At the DFT (r2SCAN) level, C14 Mg2Er shows a shortest Mg–Mg bond length of 2.92 Å and a dNN(Er–Mg) of 3.50 Å.
According to WC, L12 GaFe3 in Pm-3m has a magnetic moment per atom of 1.7 Bohr magnetons per atom.